DFT results

Formula & Space group & Method & Remark & Result \\
\hline
KHf$_{2}$N$_{3}$ & P-3m1 & r2SCAN+rVV10 & - & volume of the conventional unit cell (Z = 1) 82.38 Å³; volume per atom 13.73 Å³ \\
Na3CeTh2Te6 & C2/m & r2SCAN+rVV10 & - & unit cell volume 778.6 Å³; number of formula units Z 2; volume per atom 32.44 Å³ \\
Ba$_{2}$PdS & R-3m & MACE-MPA-0 (machine-learned potential) & - & conventional cell volume (hexagonal axes, 12 atoms) 417.3 Å³ \\
Ba2GeAs2 & P21/c & r²SCAN & - & conventional cell volume 667.2 Å³; number of atoms in the cell 20; volume per atom 33.36 Å³ \\
RbAl(SO4)2 & P-3m1 & r²SCAN & - & volume of the conventional unit cell (12 atoms) 172.6 Å³; volume per atom 14.38 Å³ \\
ZrSe$_{2}$Cl$_{2}$ & C2/m & r2SCAN+rVV10 & - & cell volume (20 atoms) 496.8 Å³; volume per atom 24.84 Å³ \\
Sn$_{5}$Si$_{8}$C & R3m & LDA & - & unit-cell volume (hexagonal axes, 42 atoms) 946.5 Å³ \\
Pb$_{4}$SnS$_{5}$ & R-3m & MACE-MPA-0 (machine-learned potential) & - & cell volume (hexagonal axes, 30 atoms) 803.4 Å³ \\
HgTe & P6$_{3}$/mmc & HISS & doubtful: it relaxed to a cell whose proportions differ from the given one's by over 8% & unit cell volume (Z = 2) 143.7 Å³; volume per atom 35.91 Å³ \\
MoSi$_{2}$C$_{3}$ & P6$_{3}$mc & r²SCAN & - & cell volume V (12 atoms) 134.1 Å³ \\
GdFeO3-type YTiO$_{3}$ & - & PBE+D3 & - & unit cell volume 228.6 Å³; number of atoms in the cell 20 \\
LaYAl$_{2}$ & P4/mmm & PET-OMat-S (machine-learned potential) & - & volume of the conventional unit cell (4 atoms) 101.4 Å³; volume per atom 25.36 Å³ \\